ZnSnP2 (P-4m2), temperature: 300, grain: 20; Boltzmann equation in PET-MAD, on a structure that the potential relaxed and DFT didn't; direction-averaged κL for 20 nm grains at room temperature from the phonon BTE with an MLIP 5.16 W m-1 K-1